Calculated properties

crystal  symmetry  functional  energy above competing phases [meV/atom]
CsPS3  C2221  r2SCAN+rVV10  19
(SeS₇)₂(I₂)  P-1, triclinic  r2SCAN+D4  23